| Formula | Space group | Method | Result |
|---|---|---|---|
| HfPtSe2Te2 | No. 12 | r2SCAN+rVV10 | cell volume V 305.2 Å³; number of formula units Z 2 |
| rubidium cadmium chloride | No. 62 | r2SCAN | unit cell volume (20 atoms) 550.8 Å³ |
| MgMnO2 | R-3m | r2SCAN+U | volume of the unit cell (hexagonal axes) 121.7 Å³; number of atoms in the cell 12; volume per atom 10.14 Å³ |
| TiPd3 | No. 139 | OFR2 | unit cell volume 116.9 Å³; number of atoms in the cell 8 |
| LaPt2Ge | P63/mmc | r2SCAN+rVV10 | unit-cell volume 164.9 Å³; number of formula units Z 2 |
| pyrite-type GeN2 | No. 205 | PET-MAD-S 1.6 (machine-learned potential) | unit cell volume (Z = 4) 102.8 Å³ |
| ZrCuIn | No. 186 | WC | unit cell volume (Z = 2) 111.5 Å³ |
| Hf3W2ReGe3 | Amm2 | r2SCAN | conventional cell volume 302.6 Å³; number of formula units Z 2 |
| Ti5Ga4 | P63/mcm | PBEsol | cell volume (Z = 2) 280.5 Å³; volume per atom 15.59 Å³ |
| lanthanum copper oxysulfide | No. 129 | rev-vdW-DF2 | volume of the conventional unit cell (8 atoms) 133.5 Å³ |
| Lu2Rh5B4 | No. 69 | PBEsol | cell volume (44 atoms) 570.5 Å³ |
| Ru2SiO7 | No. 4 | r2SCAN+rVV10 | cell volume (Z = 2) 239.6 Å³; volume per atom 11.98 Å³ |
| Sc2Fe4SiGeC2 | No. 38 | r2SCAN+rVV10 | conventional cell volume 243.3 Å³; number of atoms in the cell 20 |
| Ba4Pb2BiAsSb2 | No. 6 | PBEsol | unit cell volume 394.0 Å³; number of formula units Z 1 |
| K2MnVCl6 | No. 26 | r2SCAN+U+rVV10 | unit cell volume (Z = 2) 497.0 Å³ |
| CuHTe | No. 198 | r2SCAN+rVV10 | unit cell volume 249.4 Å³; number of atoms in the cell 12 |